Computed values

Formula, Space group, Case, Functional, Result
In3ZnCa4, "P4/mmm, #123", -, r²SCAN, width of the photon-energy range with hyperbolic dispersion 0.00 eV; average interband ε₂ between 800 and 2500 nm 15
SnAuMn, "F-43m, #216", (310) face, r²SCAN, vacuum work function 4.42 eV